First-principles data

Compound & Symmetry & Case & Theory & DOS near E$_{F}$ (about ±0.2 eV) [states/eV per atom] \\
\hline
Ta$_{2}$W$_{5}$(0001) surface & R-3m, no. 166 & 12.9 Å thick layer & r2SCAN+SOC & 0.608 \\